the study of a defect in HSE06 (on r²SCAN's structures) run on rhombohedral RbBO₂ in R3̄c, Si on the B site finished: dopant donor level below the CBM (HSE06) = 2.96 eV, EA − E_VBM of the defect (HSE06) = 4.21 eV, deepest defect transition level measured from the nearer of the VBM and CBM (HSE06) = 2.76 eV